Simulation summary

MgCoTeO6 (space group P-31c)
functional: r²SCAN+U
in-plane (ab) hole effective mass: 15 m_e
hole effective mass along the c axis: 4.6 m_e